Simulation summary

compound  symmetry  theory  remark  result
orthorhombic Rh-In compound RhIn2  No. 63  r²SCAN  -  total magnetic moment 0.00 μB/formula unit
Gd2InO2  I4/mmm  HSE  another spin order may be lower  total magnetic moment per formula unit 14.54 μB